Al₂Sn₄O₁₁ (P-1), temperature: 300 by HSE06 -> lattice thermal conductivity along the most conductive direction at room temperature from the Boltzmann transport equation with HSE06 17.25 W m⁻¹ K⁻¹, average isotopically pure lattice thermal conductivity at room temperature (BTE, HSE06) 15.47 W m⁻¹ K⁻¹, 4ph share of the total scattering rate of heat-carrying phonons at room temperature (HSE06 phonon BTE) 4.0 %, mean free path above which phonons carry half of the heat at room temperature (Boltzmann transport, HSE06) 69.8 nm, κ_L along a at room temperature (HSE06, BTE) 17.11 W m⁻¹ K⁻¹, HSE06 phonon thermal conductivity in the b direction at room temperature from Boltzmann transport theory 16.32 W m⁻¹ K⁻¹
Y2Si2O7 (P21/m) by r2SCAN -> average Y vibrational frequency ω_av 185 cm-1, average Si vibrational frequency ω_av 595 cm-1, average O vibrational frequency ω_av 488 cm-1
Zr₃Ga (Pm-3m) by r2SCAN -> computed E_gap 0.00 eV
Ba3CaPt8 (R3m) by r2SCAN -> Ba 5d partial density of states at the Fermi level per eV per Ba atom 0.32, Ca 3d partial density of states at the Fermi level per eV per Ca atom 0.15, Pt 5d partial density of states at the Fermi level per eV per Pt atom 0.47
lanthanum metaborate (C2/c) by r2SCAN -> second-order elastic constant C44 84.8 GPa, second-order elastic constant C55 92.3 GPa, second-order elastic constant C66 53.3 GPa, second-order elastic constant C15 43.4 GPa, second-order elastic constant C25 29.3 GPa, second-order elastic constant C35 40.1 GPa
Tl₄Sm₃DyS₈ (R-3m) by r2SCAN+rVV10 (remark: 4f levels left out) -> E_hull 2 meV atom⁻¹, density 6.60 g cm⁻³, formation enthalpy with spin-orbit coupling -1.678 eV per atom
Tl₂UTe₃ (C2/m) by r2SCAN+rVV10 -> Tl 6s partial density of states at the Fermi level per eV per Tl atom 0.003, Tl 6p partial density of states at the Fermi level per eV per Tl atom 0.007, U 6d partial density of states at the Fermi level per eV per U atom 0.066, U 5f partial density of states at the Fermi level per eV per U atom 0.78, Te 5s partial density of states at the Fermi level per eV per Te atom 0.003, Te 5p partial density of states at the Fermi level per eV per Te atom 0.043
a-N₄₀Si₃₆W₂₄ by r2SCAN (remark: a learned potential made the glass; the alloy has partly unmixed) -> ρ (Kubo-Greenwood, 300 K) 1300 micro-ohm cm